* In<sub>2</sub>GeS (I-42d, no. 122), positive charge carriers (holes): HSE06+SOC thermoelectric power at 300 K and a carrier density of 1e+18 cm⁻³ 615 μV K⁻¹, thermoelectric power at 300 K and a carrier density of 1e+19 cm⁻³ 419 μV K⁻¹, thermoelectric power at 300 K and a carrier density of 1e+20 cm⁻³ 241 μV K⁻¹, thermoelectric power at 300 K and a carrier density of 1e+21 cm⁻³ 99 μV K⁻¹
* BaAu2GeSeS3 (P1), holes: HSE06+SOC thermoelectric power at 300 K and a carrier density of 1e+18 cm⁻³ 419 μV K⁻¹, thermoelectric power at 300 K and a carrier density of 1e+19 cm⁻³ 227 μV K⁻¹, thermoelectric power at 300 K and a carrier density of 1e+20 cm⁻³ 74 μV K⁻¹
* Ge3Si13 (P1), electrons: HSE06+SOC thermoelectric power at 300 K and a carrier density of 1e+18 cm⁻³ -498 μV K⁻¹, thermoelectric power at 300 K and a carrier density of 1e+19 cm⁻³ -302 μV K⁻¹, thermoelectric power at 300 K and a carrier density of 1e+20 cm⁻³ -127 μV K⁻¹, thermoelectric power at 300 K and a carrier density of 1e+21 cm⁻³ -41 μV K⁻¹
* ZrSe5 (Cmcm), holes: HSE06+SOC thermoelectric power at 300 K and a carrier density of 1e+18 cm⁻³ 330 μV K⁻¹, thermoelectric power at 300 K and a carrier density of 1e+19 cm⁻³ 197 μV K⁻¹, thermoelectric power at 300 K and a carrier density of 1e+20 cm⁻³ 44 μV K⁻¹
* η-Ta<sub>2</sub>N<sub>3</sub>, mobile electrons: HSE06+SOC thermoelectric power at 300 K and a carrier density of 1e+18 cm⁻³ 6 μV K⁻¹, thermoelectric power at 300 K and a carrier density of 1e+19 cm⁻³ 6 μV K⁻¹, thermoelectric power at 300 K and a carrier density of 1e+20 cm⁻³ 6 μV K⁻¹, thermoelectric power at 300 K and a carrier density of 1e+21 cm⁻³ 8 μV K⁻¹
* CaSn<sub>2</sub>S<sub>3</sub> (calcium tin sulfide) (I4/mmm, no. 139), positive charge carriers (holes): HSE06+SOC thermoelectric power at 300 K and a carrier density of 1e+18 cm⁻³ 379 μV K⁻¹, thermoelectric power at 300 K and a carrier density of 1e+19 cm⁻³ 193 μV K⁻¹, thermoelectric power at 300 K and a carrier density of 1e+20 cm⁻³ 62 μV K⁻¹
* AsS<sub>2</sub> (P-1, no. 2), positive charge carriers (holes): r2SCAN+SOC thermoelectric power at 300 K and a carrier density of 1e+18 cm⁻³ 633 μV K⁻¹, thermoelectric power at 300 K and a carrier density of 1e+19 cm⁻³ 435 μV K⁻¹, thermoelectric power at 300 K and a carrier density of 1e+20 cm⁻³ 244 μV K⁻¹, thermoelectric power at 300 K and a carrier density of 1e+21 cm⁻³ 86 μV K⁻¹
* WMo3Se8 (P-6m2), holes: r2SCAN+SOC (remark: The undoped crystal's own electrons and holes change the coefficient by 10 μV/K or more up to 10¹⁸ per cm³ at 900 K, and the second set's often at heavier doping and lower temperature too. Those values hang on the gap, and on giving electrons and holes the same relaxation time. r2SCAN usually makes a gap too narrow) thermoelectric power at 300 K and a carrier density of 1e+18 cm⁻³ 507 μV K⁻¹, thermoelectric power at 300 K and a carrier density of 1e+19 cm⁻³ 311 μV K⁻¹, thermoelectric power at 300 K and a carrier density of 1e+20 cm⁻³ 127 μV K⁻¹, thermoelectric power at 300 K and a carrier density of 1e+21 cm⁻³ 40 μV K⁻¹